Calculated properties

HfTi2Ga (space group P4/mmm) / optB88-vdW (remark: doubtful) / mean Fermi velocity ⟨vF⟩: 2.241 10⁵ m/s
InBi2 (space group P6/mmm), +1.6% uniaxial strain along [1-100], other dimensions held / rev-vdW-DF2 (remark: doubtful) / mean Fermi velocity ⟨vF⟩: 10.13 10⁵ m/s